HfFe4Co (F-43m) / DFT (LDA) / conventional cell volume (Z = 4): 282.1 Å³
HfTiAu (P4/nmm) / hybrid DFT (HSE06) / cell volume: 111.7 Å³ / number of formula units Z: 2
Al4Ga8C3 (C2) / DFT (PBE) / volume of the conventional unit cell (30 atoms): 591.0 Å³
double perovskite Sr2EuSbO6 / DFT (r2SCAN) / volume of the conventional unit cell (Z = 2): 288.4 Å³
SnSi3 (P3m1) / PET-MAD-S 1.6 (machine-learned potential) / conventional cell volume: 94.26 Å³ / number of formula units Z: 1
ordered Hf0.25Ti0.75O2 (Cm) / PET-OMat-S (machine-learned potential) / unit-cell volume (24 atoms): 296.4 Å³
LiLa2C3O9F (P-6m2) / DFT (LDA) / conventional cell volume (Z = 1): 179.9 Å³
CuCrCl3Br (P1) / DFT (r2SCAN) (remark: not the ground state) / conventional cell volume (Z = 1): 153.2 Å³
Fe4CoPt5 (P4/mmm) / DFT (PBEsol) / volume of the unit cell (Z = 1): 133.3 Å³ / volume per atom: 13.33 Å³
ZrSi5C6 (P3m1) / GFN1-xTB (tight binding) / volume of the conventional unit cell (12 atoms): 146.1 Å³
LiAgF2 (P63/mmc) / SevenNet-0 (machine-learned potential) / unit cell volume (8 atoms): 94.01 Å³
CoGaN2 (I-42d) / DFT (r2SCAN) / unit cell volume: 176.0 Å³ / number of atoms in the cell: 16 / volume per atom: 11.00 Å³
KCaBr2I (Pmma) / AM05 / unit cell volume: 385.0 Å³ / number of formula units Z: 2 / volume per atom: 38.50 Å³
KYBe4N4 (P4/mcc) / r2SCAN+rVV10 / volume of the unit cell (20 atoms): 215.2 Å³ / volume per atom: 10.76 Å³
GaAlO3 (R-3) / MACE-MPA-0+D3(BJ) (machine-learned potential) / unit cell volume (hexagonal axes, Z = 6): 275.3 Å³ / volume per atom: 9.177 Å³
Sr2Y2Hf2O9 (P-3c1) / hybrid DFT (HSE06) / cell volume V: 431.7 Å³ / number of formula units Z: 2
Gd2MnAl3 (P63/mmc) / DFT (r2SCAN) / unit-cell volume (Z = 2): 245.5 Å³
MoSeF7 (P3m1) / r2SCAN+U+rVV10 / unit-cell volume: 419.9 Å³ / number of atoms in the cell: 27
Sc7GaN7 (P4/mmm) / DFT (r2SCAN) / unit-cell volume (15 atoms): 176.5 Å³
SbSe2 (C2) / r2SCAN+D3(BJ) / unit cell volume (Z = 8): 655.6 Å³ / volume per atom: 27.32 Å³
VO(AsO4)·2H2O (Pc) / r2SCAN+D4 / unit cell volume: 296.1 Å³ / number of atoms in the cell: 26 / volume per atom: 11.39 Å³
Hf2MoAu (P4/mmm) / r2SCAN+SOC / unit cell volume (4 atoms): 74.53 Å³
L10 FeAu / mBEEF / unit cell volume (2 atoms): 29.38 Å³ / volume per atom: 14.69 Å³
Ga4Al3InAs6Sb2 (Cm) / PET-MAD-S 1.6 (machine-learned potential) / cell volume V: 800.6 Å³ / number of formula units Z: 2